Within HSEsol, Mg31SnTe24S8 in Cm is found to have a cell volume V (Z = 2) of 3873 Å³ and a volume per atom of 30.26 Å³.
Within PET-OMat-S (machine-learned potential), Zr2CrN3 in Immm is found to have a cell volume V of 134.6 Å³, a number of atoms in the cell of 12 and a volume per atom of 11.21 Å³.
Within r2SCAN, KNi2As in P6_3/mmc is found to have a cell volume V (Z = 2) of 163.2 Å³.
Within GFN1-xTB (tight binding), GeSi5 in Pmma is found to have a cell volume V of 268.6 Å³, a number of atoms in the cell of 12 and a volume per atom of 22.38 Å³.
Mo2Cr3Fe in R-3m was studied in r2SCAN, where its cell volume V (hexagonal axes) equals 231.5 Å³ and its number of atoms in the cell equals 18.
Within SOGGA, Ca2MgAuN in P4/mmm is found to have a cell volume V of 96.94 Å³ and a number of formula units Z of 1.
AlN in F-43m was studied in PBE, where its cell volume V (8 atoms) equals 85.37 Å³.
Within r2SCAN+rVV10, Sr5P8 in C2/m is found to have a cell volume V of 665.3 Å³ and a number of formula units Z of 2.
ordered W0.75Mo0.25 in Pm-3n was studied in OFR2, where its cell volume V equals 127.4 Å³ and its number of atoms in the cell equals 8.
Within r2SCAN, Zr4Ag2O in Fd-3m is found to have a cell volume V of 2026 Å³ and a number of atoms in the cell of 112.
NaFeP in P4/nmm was studied in PET-OMat-S (machine-learned potential), where its cell volume V equals 96.78 Å³, its number of atoms in the cell equals 6 and its volume per atom equals 16.13 Å³.
Within MACE-MPA-0 (machine-learned potential), PbCuO2 in P4/mmm is found to have a cell volume V (4 atoms) of 56.84 Å³.
MoP in P6_3/mmc was studied in r2SCAN, where its cell volume V (4 atoms) equals 57.83 Å³.
Within r2SCAN, NiInGe in F-43m is found to have a cell volume V (12 atoms) of 208.4 Å³.
Au7Pt in Fm-3m was studied in MS2, where its cell volume V equals 530.9 Å³, its number of formula units Z equals 4 and its volume per atom equals 16.59 Å³.
Within HSE06, Zn3Cu in I4/mmm is found to have a cell volume V of 110.0 Å³ and a number of formula units Z of 2.